DFT (PBEsol) gives ZnGeAl (space group P4mm, no. 99) a unit cell volume (3 atoms) of 52.06 Å³ and a volume per atom of 17.35 Å³.
DFT (PBEsol) predicts that Y₄RuCo (space group I422, no. 97) has a unit-cell volume (12 atoms) of 275.0 Å³.
MACE-MPA-0 (machine-learned potential) predicts that YHO₂ (space group Pnma, no. 62) has a volume of the conventional unit cell (Z = 4) of 197.4 Å³.
optB86b-vdW gives GeTe (space group Pmn21) a cell volume of 327.0 Å³, a number of formula units Z of 6 and a volume per atom of 27.25 Å³.
r2SCAN+rVV10 predicts that NaCu₂InI₆ (space group Pm, no. 6) has a unit-cell volume (10 atoms) of 330.2 Å³ and a volume per atom of 33.02 Å³.
DFT (r2SCAN) gives Y₂Mo₂C₃ (space group C2/m, no. 12) a volume of the conventional unit cell of 207.8 Å³ and a number of atoms in the cell of 14.
SevenNet-l3i5 (machine-learned potential) predicts that LiCuF₂ (space group R3̄m, no. 166) has a cell volume V (hexagonal axes) of 132.7 Å³ and a number of atoms in the cell of 12.
DFT (PBE) predicts that NbMoGe₂Si₂ (space group P1, no. 1) has a volume of the unit cell of 90.35 Å³ and a number of atoms in the cell of 6.